Computed values

* rhombohedral ThLaN2 (R-3m): optB86b-vdW net moment 0.00 μB per atom
* cubic zinc selenide (F-43m): dielectric-dependent hybrid r2SCAN computed band gap with spin-orbit coupling 2.78 eV [measured: band gap 2.82 eV (zincblende, direct)]